Computed values

Formula & Space group & Method & Energy above the convex hull [meV per atom] & Cohesive energy [eV atom⁻¹] & Electronic density of states at the Fermi level N(E_F) [per eV per atom] & Sommerfeld parameter γ from the bare DOS at E_F [mJ/(mol K²)] & Crystal density [g/cm3] \\
\hline
Ga5Cu5Y2 & No. 47 & r2SCAN & 83 & 3.86 & 0.39 & 11.2 & 7.30 \\
Rh2YCaAs2 & No. 164 & r2SCAN & 83 & 4.86 & 0.87 & 12.24 & 6.57 \\